First-principles data

KLiSe (space group P4/nmm, No. 129), (001) surface plane by r2SCAN meta-GGA => surface ionization energy 3.00 eV
non-crystalline silicon aluminum sodium oxide (Al/(Si+Al+Na) = 0.15, Na/(Si+Al+Na) = 0.12) by r²SCAN+rVV10 (remark: a learned potential made the glass; the cells have voids) => Cahill-Pohl lower limit to the thermal conductivity at room temperature 1.0 W m⁻¹ K⁻¹, Cahill-Pohl lower limit to the thermal conductivity at high T 1.2 W m⁻¹ K⁻¹, P-wave velocity VP 5.72 km s⁻¹, transverse sound speed cT 3.41 km s⁻¹